First-principles data

AlFe7 (001) in I4/mmm by RPBE -> NH adsorption energy (RPBE) -0.12 eV, NH2 adsorption energy (RPBE) -0.43 eV, RPBE adsorption energy difference (NH minus NH2) 0.32 eV